{"formula": "C12H22N4O10", "sg": "P-1", "xc": "r2SCAN+rVV10", "electron occupation of the 2p subshell per carbon atom": 2.5, "occupied C 2p band centre relative to the VBM [eV]": -5.19, "electron occupation of the 1s subshell per hydrogen atom": 0.5, "occupied H 1s band centre relative to the VBM [eV]": -6.75, "electron occupation of the 2p subshell per oxygen atom": 4.8, "occupied O 2p band centre relative to the VBM [eV]": -3.29}
{"formula": "CsHfO3Rb", "sg": "C2/c", "xc": "r2SCAN", "electron occupation of the 5p subshell per cesium atom": 5.9, "occupied Cs 5p band centre relative to the VBM [eV]": -7.59, "electron occupation of the 4p subshell per rubidium atom": 6.0, "occupied Rb 4p band centre relative to the VBM [eV]": -9.39, "electron occupation of the 5d subshell per hafnium atom": 1.9, "occupied Hf 5d band centre relative to the VBM [eV]": -2.12}
{"formula": "Sc4GaTe3", "sg": "P2/c", "xc": "r2SCAN", "electron occupation of the 5s subshell per tellurium atom": 1.7, "mean energy of the filled tellurium 5s states measured from the Fermi level [eV]": -12.49, "electron occupation of the 5p subshell per tellurium atom": 4.7, "mean energy of the filled tellurium 5p states measured from the Fermi level [eV]": -4.11}
{"formula": "InNi2Sc2", "sg": "P4/mbm", "xc": "r2SCAN", "electron occupation of the 3d subshell per scandium atom": 1.9, "mean energy of the filled scandium 3d states measured from the Fermi level [eV]": -2.00, "electron occupation of the 3d subshell per nickel atom": 8.9, "mean energy of the filled nickel 3d states measured from the Fermi level [eV]": -1.85, "electron occupation of the 5s subshell per indium atom": 1.2, "mean energy of the filled indium 5s states measured from the Fermi level [eV]": -6.11}
{"formula": "CuLaO3", "sg": "Pbcm", "xc": "r2SCAN", "electron occupation of the 5d subshell per lanthanum atom": 1.1, "occupied La 5d band centre relative to the VBM [eV]": -2.48, "electron occupation of the 4f subshell per lanthanum atom": 0.2, "occupied La 4f band centre relative to the VBM [eV]": -1.32, "electron occupation of the 3d subshell per copper atom": 9.0, "occupied Cu 3d band centre relative to the VBM [eV]": -3.03}
{"formula": "ordered Ti2In0.5Al0.5C", "sg": "P-6m2", "xc": "r2SCAN", "electron occupation of the 3d subshell per titanium atom": 2.8, "mean energy of the filled titanium 3d states measured from the Fermi level [eV]": -2.21, "electron occupation of the 5s subshell per indium atom": 1.2, "mean energy of the filled indium 5s states measured from the Fermi level [eV]": -5.51, "electron occupation of the 5p subshell per indium atom": 2.4, "mean energy of the filled indium 5p states measured from the Fermi level [eV]": -2.93}
{"formula": "AlNY2Zr", "sg": "P4/mmm", "xc": "r2SCAN", "electron occupation of the 4d subshell per yttrium atom": 2.0, "mean energy of the filled yttrium 4d states measured from the Fermi level [eV]": -2.33, "electron occupation of the 4d subshell per zirconium atom": 2.8, "mean energy of the filled zirconium 4d states measured from the Fermi level [eV]": -2.10, "electron occupation of the 3p subshell per aluminum atom": 2.4, "mean energy of the filled aluminum 3p states measured from the Fermi level [eV]": -1.96}
{"formula": "HfV6Ge6", "sg": "P6/mmm", "xc": "r2SCAN", "electron occupation of the 4p subshell per germanium atom": 2.9, "mean energy of the filled germanium 4p states measured from the Fermi level [eV]": -3.51}
{"formula": "Y-114", "sg": "Cc", "xc": "r2SCAN+U", "electron occupation of the 2p subshell per oxygen atom": 5.2, "occupied O 2p band centre relative to the VBM [eV]": -3.32}
{"formula": "copper silver selenide", "sg": "Cm", "xc": "r2SCAN", "electron occupation of the 4d subshell per silver atom": 9.8, "occupied Ag 4d band centre relative to the VBM [eV]": -4.34, "electron occupation of the 3d subshell per copper atom": 9.8, "occupied Cu 3d band centre relative to the VBM [eV]": -2.45, "electron occupation of the 4p subshell per selenium atom": 4.8, "occupied Se 4p band centre relative to the VBM [eV]": -3.72}
{"formula": "STe2Y3", "sg": "C2/m", "xc": "r2SCAN+rVV10", "electron occupation of the 4d subshell per yttrium atom": 2.2, "electron occupation of the 5s subshell per tellurium atom": 1.6, "mean energy of the filled tellurium 5s states measured from the Fermi level [eV]": -12.69, "electron occupation of the 5p subshell per tellurium atom": 4.5, "mean energy of the filled tellurium 5p states measured from the Fermi level [eV]": -4.31, "electron occupation of the 3p subshell per sulfur atom": 4.5}
{"formula": "PtSe6Ta2", "sg": "C2/m", "xc": "r2SCAN+rVV10", "electron occupation of the 5d subshell per platinum atom": 8.4, "mean energy of the filled platinum 5d states measured from the Fermi level [eV]": -4.06, "electron occupation of the 5d subshell per tantalum atom": 3.8, "electron occupation of the 4p subshell per selenium atom": 4.3, "mean energy of the filled selenium 4p states measured from the Fermi level [eV]": -3.41}